{"compound": "Mg2HfTiN4", "space_group": "P2/m, #10", "method": "MACE-MPA-0 (machine-learned potential)", "unit cell volume [Å³]": 84.92, "number of atoms in the cell": 8}
{"compound": "SrTh3CN3", "space_group": "I4/mmm, #139", "method": "HSE06", "unit cell volume [Å³]": 562.9, "number of atoms in the cell": 32}
{"compound": "MgZrF6", "space_group": "C2/m", "method": "WC", "unit cell volume (16 atoms) [Å³]": 252.4, "volume per atom [Å³]": 15.77}
{"compound": "EuGe15SiTe31", "space_group": "P1, #1", "method": "r2SCAN+rVV10", "unit cell volume [Å³]": 1604, "number of atoms in the cell": 48}
{"compound": "AgIrF6", "space_group": "R-3, #148", "method": "r2SCAN", "unit cell volume (hexagonal axes) [Å³]": 348.2, "number of formula units Z": 3, "volume per atom [Å³]": 14.51}
{"compound": "zinc-blende HgSe", "space_group": "F-43m", "method": "Stillinger-Weber (force field)", "unit cell volume [Å³]": 225.2, "number of atoms in the cell": 8}
{"compound": "V5Si6As4", "space_group": "Cmm2, #35", "method": "r2SCAN", "unit cell volume [Å³]": 846.0, "number of atoms in the cell": 60}
{"compound": "Fe10OF19", "space_group": "Amm2, #38", "method": "r2SCAN+U", "unit cell volume (Z = 2) [Å³]": 724.2, "volume per atom [Å³]": 12.07}
{"compound": "zircon-type scandium phosphate", "space_group": "I41/amd, #141", "method": "r2SCAN", "unit cell volume [Å³]": 251.3, "number of formula units Z": 4}
{"compound": "Cu3NbSe3S", "space_group": "R3m, #160", "method": "revPBE", "unit cell volume (hexagonal axes, Z = 3) [Å³]": 574.2}
{"compound": "RaSn2P2", "space_group": "I41/amd, #141", "method": "r2SCAN", "unit cell volume (40 atoms) [Å³]": 1249, "volume per atom [Å³]": 31.23}
{"compound": "Sr3CaO4", "space_group": "Pm-3m", "method": "PBEsol", "unit cell volume [Å³]": 129.4, "number of formula units Z": 1, "volume per atom [Å³]": 16.17}
{"compound": "Fe3Pd4", "space_group": "C2/m, #12", "method": "BEEF-vdW", "unit cell volume [Å³]": 202.1, "number of atoms in the cell": 14}
{"compound": "Nb2SbO7F", "space_group": "Cmmm, #65", "method": "r2SCAN", "unit cell volume [Å³]": 264.1, "number of atoms in the cell": 22}
{"compound": "Cu3Au-type AuAg3", "method": "EAM (force field)", "unit cell volume (Z = 1) [Å³]": 67.25}
{"compound": "BaCaTi2O6", "space_group": "Amm2, #38", "method": "r2SCAN", "unit cell volume [Å³]": 254.4, "number of formula units Z": 2}
{"compound": "Nb2ReRu", "space_group": "Fm-3m, #225", "method": "r2SCAN", "unit cell volume (Z = 4) [Å³]": 256.2, "volume per atom [Å³]": 16.01}
{"compound": "Ta2Ru2SiGe", "space_group": "Pm, #6", "method": "HISS", "unit cell volume (6 atoms) [Å³]": 89.25}
{"compound": "Sn2Pb3Si3", "space_group": "Amm2", "method": "N12", "unit cell volume (16 atoms) [Å³]": 493.2, "volume per atom [Å³]": 30.83}
{"compound": "TaW3", "space_group": "P4/mmm, #123", "method": "r2SCAN", "unit cell volume (Z = 1) [Å³]": 65.36}
{"compound": "RbCdInBr6", "space_group": "P312, #149", "method": "r2SCAN", "unit cell volume (Z = 1) [Å³]": 332.6, "volume per atom [Å³]": 36.96}
{"compound": "HfCo2Al5", "space_group": "I4/mmm, #139", "method": "r2SCAN", "unit cell volume [Å³]": 225.8, "number of formula units Z": 2, "volume per atom [Å³]": 14.11}
{"compound": "potassium magnesium carbonate", "space_group": "R-3m, #166", "method": "r2SCAN", "unit cell volume (hexagonal axes) [Å³]": 395.3, "number of formula units Z": 3, "volume per atom [Å³]": 11.98}
{"compound": "Sr3Ca", "space_group": "I4/mmm", "method": "r2SCAN", "unit cell volume (8 atoms) [Å³]": 425.8, "volume per atom [Å³]": 53.22}